Computed values

Compound	Symmetry	Case	Method	Result
tetragonal SrPd2Si2	P4/nmm	shear strain of +3.38% between the [001] and [110] directions	hybrid DFT (HSE06)	calculated bandgap energy 0.00 eV
triclinic LaGd2CuO6	P-1	-	r2SCAN+U	modulus of rigidity 45 GPa; elastic modulus 120 GPa
BaCa5Ag6	Cmmm	-	DFT (r2SCAN)	E_f -0.25 eV per atom
orthorhombic SrHgAl	Imm2	-	DFT (r2SCAN)	plasma frequency 3.54 eV; vF,rms 5.53 ×10⁵ m/s; ρ·λ 24.0 ×10⁻¹⁶ Ω m²; smallest intraband plasma frequency 3.28 eV; largest principal plasma frequency 3.89 eV; ρ × λ (best axis) 20.6 ×10⁻¹⁶ Ω m²